DFT results

Within PBEsol, Fe2Sb3 (R-3c) (-0.75% biaxial strain in the (0001) plane) is found to have a DOS within ~0.2 eV of EF of 0.743 states/eV per atom, a spin polarization ratio near the Fermi energy of -24.05 %, a highest spin moment of any atom of 0.504 μ_B, a magneto-crystalline anisotropy energy per atom (positive values indicate an easy axis) of 0.043 meV/atom, a magnetocrystalline anisotropy constant K (K > 0 for an easy axis) of 0.367 MJ/m³ and an atomic orbital magnetic moment (most magnetic element) of 0.025 μ_B.

Within rSCAN, In3AsSb2 (P3m1, #156) is found to have a DOS within ~0.2 eV of EF of 0.030 states/eV per atom.

Co2Rh3Pt2 (C2/m, #12) was studied in r2SCAN+rVV10, where its DOS within ~0.2 eV of EF equals 1.059 states/eV per atom, its spin polarization ratio near the Fermi energy equals -14.22 % and its highest spin moment of any atom equals 2.260 μ_B.

Hf2CrIn (P4/mmm, #123) (+2.4% strain applied along the [100] axis) was studied in r2SCAN, where its DOS within ~0.2 eV of EF equals 0.605 states/eV per atom, its mean Fermi speed equals 3.397 10⁵ m/s, its strain energy equals 4.827 meV/atom and its axial stress under uniaxial loading (tensile positive) equals 3.210 GPa.